Simulation summary

DFT-r2SCAN gives WFeRh2 (I4/mmm) a W 5d partial density of states at the Fermi level per eV per W atom of 0.56, a Fe 3d partial density of states at the Fermi level per eV per Fe atom of 0.75 and a Rh 4d partial density of states at the Fermi level per eV per Rh atom of 0.34. DFT-r2SCAN gives Sr5Zn6 (Cmmm) a Sr 4d partial density of states at the Fermi level per eV per Sr atom of 1.04 and a Zn 3d partial density of states at the Fermi level per eV per Zn atom of 0.006.